Computed values

Crystal; Space group; Theory; Result
CoCuIn2; P-6m2; PET-OMat-S (machine-learned potential); "unit cell volume (Z = 1) 68.76 Å³; volume per atom 17.19 Å³"
Rb2NbCl6; Fm-3m; GGA-PBEsol; "cell volume 980.0 Å³; number of atoms in the cell 36; volume per atom 27.22 Å³"
Na2SrGeSe4; I-42m; r2SCAN+rVV10; unit cell volume (Z = 2) 431.4 Å³
Mn6Ge; C2/m; r²SCAN; "unit-cell volume 198.0 Å³; number of atoms in the cell 14"